Simulation summary

We ran r2SCAN+U on ZnV2O9P2 (space group Pnma) and found that its elastic constant (C44) is 29.3 GPa, its elastic constant (C55) is 53.8 GPa and its elastic constant (C66) is 48.8 GPa. When Pd3Sc2Si (space group P63/mmc) is calculated with DFT (r2SCAN), the elastic constant (C11) is 258 GPa, the elastic constant (C12) is 88.8 GPa, the elastic constant (C13) is 92.1 GPa, the elastic constant (C33) is 270 GPa and the elastic constant (C44) is 38.9 GPa. We ran DFT (r2SCAN) on ordered Mg0.75Zn0.25O (space group R-3m) and found that its elastic constant (C11) is 342 GPa, its elastic constant (C12) is 94.4 GPa, its elastic constant (C13) is 80.9 GPa, its elastic constant (C33) is 358 GPa, its elastic constant (C44) is 94.3 GPa and its elastic constant (C14) is 25.5 GPa. When Bi2Ga3Ba2 (space group C2/m) is calculated with r2SCAN+rVV10, the elastic constant (C46) is -0.2 GPa.